compound; symmetry; theory; theoretical E_g [eV]
Na2 O12 P4 Pb1; P4/nbm; DFT-HSE06; 6.6